DFT results

- Ru5Ti [Cmmm]: MACE-MPA-0 (machine-learned potential) lowest zone-centre optic mode frequency (negative when imaginary) 70.10 1/cm
- ZnFe2MnN [P4/mmm], under biaxial strain of +2% in the (110) plane: DFT-PBEsol lowest zone-centre optic mode frequency (negative when imaginary) 151.4 1/cm
- SnAu2BaS2Se2 [C2]: DFT-PBEsol lowest zone-centre optic mode frequency (negative when imaginary) 34.06 1/cm
- CuNi2Ru [P-6m2]: PET-OMat-S (machine-learned potential) lowest zone-centre optic mode frequency (negative when imaginary) 93.65 1/cm
- GaCd2LiO4 [I-42m]: DFT-PBEsol lowest zone-centre optic mode frequency (negative when imaginary) 104.0 1/cm
- HfZr3O8 [C222]: DFT-r2SCAN lowest zone-centre optic mode frequency (negative when imaginary) 116.4 1/cm, direction-averaged lattice contribution to the thermal conductivity at 300 K 11.48 W/mK, isotopically pure lattice thermal conductivity κ_pure at 300 K, averaged over x, y and z 11.55 W/mK
- BaPt2Ni [R-3m]: DFT-HSE06 lowest zone-centre optic mode frequency (negative when imaginary) 27.00 1/cm
- SnMo3S7Te [P3m1]: r²SCAN+D3(BJ) lowest zone-centre optic mode frequency (negative when imaginary) 16.13 1/cm
- Ga3InAs2Sb2 [R3m]: PET-OMat-S (machine-learned potential) lowest zone-centre optic mode frequency (negative when imaginary) 22.56 1/cm
- WTe3Se8 [R-3m]: rVV10 lowest zone-centre optic mode frequency (negative when imaginary) 44.55 1/cm
- RuAsTe [P21/c], +1.8% shear strain between [100] and [010]: DFT-r2SCAN lowest zone-centre optic mode frequency (negative when imaginary) 100.8 1/cm
- InTi3N [Pm-3m], (001) biaxial strain, ε∥ = +2%, ε⊥ = 0: DFT-PBEsol lowest zone-centre optic mode frequency (negative when imaginary) 162.7 1/cm